Computed values

We ran DFT (r2SCAN) on tin-119 Mössbauer spectra of hexagonal MnNbSn<sub>4</sub> (space group P6<sub>2</sub>22, No. 180) and found that its ⟨δ⟩ relative to CaSnO<sub>3</sub> or SnO<sub>2</sub> is 2.25 mm/s.
We ran DFT (r2SCAN) on the 119Sn Mössbauer spectrum of La3Mg7Sn4 (space group C2/m) and found that its ⟨δ⟩ relative to CaSnO<sub>3</sub> or SnO<sub>2</sub> is 1.82 mm/s.
We ran DFT (r2SCAN) on tin-119 Mössbauer spectra of tetragonal Ba<sub>2</sub>GeSn<sub>4</sub>Zn<sub>3</sub> (space group P-4m2, No. 115) and found that its ⟨δ⟩ relative to CaSnO<sub>3</sub> or SnO<sub>2</sub> is 2.11 mm/s.
When the 119Sn Mössbauer spectrum of Sr2MgZn2Sn2(PO4)4 (space group P1) is calculated with DFT (r2SCAN), the ⟨δ⟩ relative to CaSnO<sub>3</sub> or SnO<sub>2</sub> is 2.77 mm/s.
When tin-119 Mössbauer spectra of tetragonal Ca<sub>2</sub>IrNi<sub>3</sub>Sn<sub>4</sub> (space group P-4m2, No. 115) is calculated with DFT (r2SCAN), the ⟨δ⟩ relative to CaSnO<sub>3</sub> or SnO<sub>2</sub> is 1.69 mm/s.
When the 119Sn Mössbauer spectrum of Gd5Sn4 (space group Pnma) is calculated with DFT (r2SCAN), the ⟨δ⟩ relative to CaSnO<sub>3</sub> or SnO<sub>2</sub> is 1.85 mm/s.
When the 119Sn Mössbauer spectrum of YSc2RhPd2Sn3 (space group Amm2) is calculated with DFT (r2SCAN), the ⟨δ⟩ relative to CaSnO<sub>3</sub> or SnO<sub>2</sub> is 1.64 mm/s.
When tin-119 Mössbauer spectra of tetragonal AuRh<sub>4</sub>Sn<sub>3</sub>Sr<sub>2</sub> (space group P-4m2, No. 115) is calculated with DFT (r2SCAN), the ⟨δ⟩ relative to CaSnO<sub>3</sub> or SnO<sub>2</sub> is 1.77 mm/s.
When the 119Sn Mössbauer spectrum of NiPd2Sn4 (space group C2/m) is calculated with DFT (r2SCAN), the ⟨δ⟩ relative to CaSnO<sub>3</sub> or SnO<sub>2</sub> is 2.11 mm/s.